First-principles data

With r²SCAN, we obtain for tetragonal LiI$_3$ (P4$_2$/m, no. 84) a volume of the conventional unit cell (8 atoms) of 362.4 Å³.
With r²SCAN, we obtain for monoclinic K$_4$Pr$_2$Se$_2$S$_5$ (P2, no. 3) a volume of the conventional unit cell (13 atoms) of 378.7 Å³.